CaPdIn4 (space group Cmcm)
functional: r2SCAN meta-GGA
r2SCAN resistivity of a square wire of width 8 nm at room temperature, including any spin-orbit correction: 26.9 μΩ cm
Drude momentum relaxation time of electrons at room temperature in r2SCAN, with any spin-orbit coupling correction included: 11.0 fs
r2SCAN Ziman electron-phonon resistivity at 77 K, SOC-corrected where applicable: 3.35 μΩ cm
plasma energy ħω_p (r2SCAN): 5.28 eV
temperature coefficient of the phonon-limited resistivity at room temperature (r2SCAN, with any spin-orbit correction): 0.344 % per K
maximum-to-minimum directional resistivity ratio from r2SCAN with any spin-orbit coupling correction: 1.75

RhBaSiH (space group P4/nmm), spin-orbit: if heavy
functional: r2SCAN meta-GGA
r2SCAN resistivity of a square wire of width 8 nm at room temperature, including any spin-orbit correction: 95.1 μΩ cm

BeTiSi (space group P6_3/mmc), spin-orbit: if heavy
functional: r2SCAN meta-GGA
r2SCAN resistivity of a square wire of width 8 nm at room temperature, including any spin-orbit correction: 29.6 μΩ cm

GaCu2MgLi3Si (space group P-4m2), spin-orbit: if heavy
functional: r2SCAN meta-GGA
r2SCAN resistivity of a square wire of width 8 nm at room temperature, including any spin-orbit correction: 21.1 μΩ cm